- Ta2O5 (space group Pbam), electrons: r2SCAN + SOC highest power factor over relaxation time (300 K) 8.4 ×10¹⁰ W/(m K² s), highest power factor over relaxation time (600 K) 24 ×10¹⁰ W/(m K² s), highest power factor over relaxation time (900 K) 39 ×10¹⁰ W/(m K² s)
- HgZnSeS (space group R3m), electron carriers: r2SCAN + SOC (remark: The undoped crystal's own electrons and holes change the coefficient by 10 μV/K or more up to 10¹⁸ per cm³ at 900 K, and the second set's often at heavier doping and lower temperature too. Those values hang on the gap, and on giving electrons and holes the same relaxation time. r2SCAN usually makes a gap too narrow. HSE06 gives these bands a gap of 1.18 eV) highest power factor over relaxation time (300 K) 1.0 ×10¹⁰ W/(m K² s), highest power factor over relaxation time (600 K) 2.9 ×10¹⁰ W/(m K² s), highest power factor over relaxation time (900 K) 5.4 ×10¹⁰ W/(m K² s)
- double perovskite Ba2ScNbO6, electron carriers: r2SCAN + SOC highest power factor over relaxation time (300 K) 31 ×10¹⁰ W/(m K² s), highest power factor over relaxation time (600 K) 71 ×10¹⁰ W/(m K² s), highest power factor over relaxation time (900 K) 110 ×10¹⁰ W/(m K² s)
- zinc metaarsenite (ZnAs2O4) (space group P2_1/c), positive charge carriers (holes): HSE06 + SOC highest power factor over relaxation time (300 K) 13 ×10¹⁰ W/(m K² s), highest power factor over relaxation time (600 K) 24 ×10¹⁰ W/(m K² s), highest power factor over relaxation time (900 K) 33 ×10¹⁰ W/(m K² s)
- K3LuV2O8 (space group P-3m1), holes: r2SCAN + SOC (remark: The holes are so heavy that they may hop rather than move in bands, which the calculation assumes) highest power factor over relaxation time (300 K) 5.4 ×10¹⁰ W/(m K² s), highest power factor over relaxation time (600 K) 5.8 ×10¹⁰ W/(m K² s), highest power factor over relaxation time (900 K) 6.3 ×10¹⁰ W/(m K² s)
- Ba6SnNb4O18 (space group R-3m), positive charge carriers (holes): HSE06 + SOC highest power factor over relaxation time (300 K) 14 ×10¹⁰ W/(m K² s), highest power factor over relaxation time (600 K) 20 ×10¹⁰ W/(m K² s), highest power factor over relaxation time (900 K) 23 ×10¹⁰ W/(m K² s)
- Rb2TeSe2 (space group Cmc21), electrons: r2SCAN + SOC (remark: The undoped crystal's own electrons and holes change the coefficient by 10 μV/K or more up to 10¹⁸ per cm³ at 900 K, and the second set's often at heavier doping and lower temperature too. Those values hang on the gap, and on giving electrons and holes the same relaxation time. r2SCAN usually makes a gap too narrow. HSE06 gives these bands a gap of 1.41 eV) highest power factor over relaxation time (300 K) 9.9 ×10¹⁰ W/(m K² s), highest power factor over relaxation time (600 K) 20 ×10¹⁰ W/(m K² s), highest power factor over relaxation time (900 K) 30 ×10¹⁰ W/(m K² s)
- In2TeSe (space group P-6m2), electron carriers: r2SCAN + SOC (remark: The undoped crystal's own electrons and holes change the coefficient by 10 μV/K or more up to 10¹⁸ per cm³ at 600 K and up to 10¹⁹ at 900 K, and the second set's often at heavier doping and lower temperature too. Those values hang on the gap, and on giving electrons and holes the same relaxation time. r2SCAN usually makes a gap too narrow. HSE06 gives these bands a gap of 0.59 eV) highest power factor over relaxation time (300 K) 1.2 ×10¹⁰ W/(m K² s), highest power factor over relaxation time (600 K) 3.1 ×10¹⁰ W/(m K² s), highest power factor over relaxation time (900 K) 6.5 ×10¹⁰ W/(m K² s)
- strontium orthosilicate (Sr2SiO4) (space group Fddd), positive charge carriers (holes): r2SCAN + SOC highest power factor over relaxation time (300 K) 17 ×10¹⁰ W/(m K² s), highest power factor over relaxation time (600 K) 22 ×10¹⁰ W/(m K² s), highest power factor over relaxation time (900 K) 23 ×10¹⁰ W/(m K² s)
- ZnAl2S4 (space group Fd-3m), holes: HSE06 + SOC highest power factor over relaxation time (300 K) 45 ×10¹⁰ W/(m K² s), highest power factor over relaxation time (600 K) 79 ×10¹⁰ W/(m K² s), highest power factor over relaxation time (900 K) 100 ×10¹⁰ W/(m K² s)
- Sr2LaTaO6 (space group P2_1/c), electron carriers: HSE06 + SOC highest power factor over relaxation time (300 K) 14 ×10¹⁰ W/(m K² s), highest power factor over relaxation time (600 K) 35 ×10¹⁰ W/(m K² s), highest power factor over relaxation time (900 K) 53 ×10¹⁰ W/(m K² s)
- ruarsite (RuAsS) (space group P2_1/c), electron carriers: r2SCAN + SOC (remark: The undoped crystal's own electrons and holes change the coefficient by 10 μV/K or more up to 10¹⁹ per cm³ at 900 K, and the second set's often at heavier doping and lower temperature too. Those values hang on the gap, and on giving electrons and holes the same relaxation time. r2SCAN usually makes a gap too narrow. HSE06 gives these bands a gap of 1.51 eV) highest power factor over relaxation time (with a coefficient of at least 100 microvolt per K, 300 K) 8.2 ×10¹⁰ W/(m K² s)
- AgTiVO5 (space group C2/c), positive charge carriers (holes): r2SCAN + SOC (remark: The undoped crystal's own electrons and holes change the coefficient by 10 μV/K or more up to 10¹⁸ per cm³ at 900 K, and the second set's often at heavier doping and lower temperature too. Those values hang on the gap, and on giving electrons and holes the same relaxation time. r2SCAN usually makes a gap too narrow. HSE06 gives these bands a gap of 2.74 eV; The holes are so heavy that they may hop rather than move in bands, which the calculation assumes) highest power factor over relaxation time (300 K) 13 ×10¹⁰ W/(m K² s), highest power factor over relaxation time (600 K) 13 ×10¹⁰ W/(m K² s), highest power factor over relaxation time (900 K) 11 ×10¹⁰ W/(m K² s)
- ruthenium(III) bromide (RuBr3) (space group Pmmn), electron carriers: HSE06 + SOC highest power factor over relaxation time (300 K) 13 ×10¹⁰ W/(m K² s), highest power factor over relaxation time (600 K) 24 ×10¹⁰ W/(m K² s), highest power factor over relaxation time (900 K) 30 ×10¹⁰ W/(m K² s)
- tungsten ditelluride (WTe2) (space group R3m), electron carriers: HSE06 + SOC highest power factor over relaxation time (300 K) 20 ×10¹⁰ W/(m K² s), highest power factor over relaxation time (600 K) 52 ×10¹⁰ W/(m K² s), highest power factor over relaxation time (900 K) 84 ×10¹⁰ W/(m K² s)
- sodium hexafluoroaluminate (Na3AlF6) (space group Immm), positive charge carriers (holes): r2SCAN + SOC highest power factor over relaxation time (300 K) 29 ×10¹⁰ W/(m K² s), highest power factor over relaxation time (600 K) 36 ×10¹⁰ W/(m K² s), highest power factor over relaxation time (900 K) 35 ×10¹⁰ W/(m K² s)